Computed values

Compound & Symmetry & Method & Energy above hull [meV/atom] & Cohesive energy [eV/atom] & States at Fermi level [per eV per atom] & Unenhanced Sommerfeld coefficient [mJ/(mol K²)] & Density [g/cm³] & Formation energy with spin-orbit coupling [eV/atom] \\
\hline
HfTiCSe & P-3m1 & r2SCAN & 13 & 6.55 & 0.17 & 1.64 & 8.97 & -1.250 \\